AlMgY in P6$_3$/mmc by DFT-r2SCAN -> plasma frequency 3.01 eV, rms Fermi velocity 5.54 ×10⁵ m/s, resistivity times mean free path 34.6 ×10⁻¹⁶ Ω m², lowest plasma frequency 2.85 eV, highest plasma frequency 3.31 eV, resistivity times mean free path along best axis 30.5 ×10⁻¹⁶ Ω m²
ScNiGe2 in R-3m by DFT-r2SCAN -> mean Bader basin volume (Sc) 11.5 Å³, mean Bader basin volume (Ni) 13.7 Å³, mean Bader basin volume (Ge) 19.6 Å³
SrIn2F6 in C2/c by r2SCAN with spin–orbit coupling -> valence spin splitting 0.00 meV, valence spin splitting coefficient α 0.00 eV Å, conduction spin splitting 0.00 meV, conduction spin splitting coefficient α 0.00 eV Å
CuTi$_2$ in I4/mmm by DFT-r2SCAN -> unscreened plasma energy of free electrons 3.54 eV, least unscreened plasma energy over polarisations 3.21 eV, lowest plasmon 15.58 eV, plasmonic quality −ε1/ε2 at 633 nm 0.07, sunlight absorbed by an opaque piece 40 %, daylight through a 10 nm film 17 %